{"compound": "monoclinic Al2ZnSe2S2", "space_group": "C2, monoclinic", "method": "DFT-r2SCAN", "energy separation between the two highest valence bands [eV]": 0.32}
{"compound": "orthorhombic CdK2O2", "space_group": "Pbcn, orthorhombic", "system": "point defect O_i", "method": "r²SCAN with HSE06 band edges", "0–0 transition energy for hole capture starting from charge state -1 [eV]": 2.32, "lattice relaxation energy for hole capture by the -1 charge state [eV]": 2.08}